Simulation summary

compound, symmetry, method, remark, lowest plasmon energy for the electric field along the most conductive direction or averaged over directions [eV]
Hf2SeS2, P3m1, "r²SCAN, for the best-conducting or the mean polarisation", above a zero of ε1 at 1.60 eV that is too damped to count, 20.53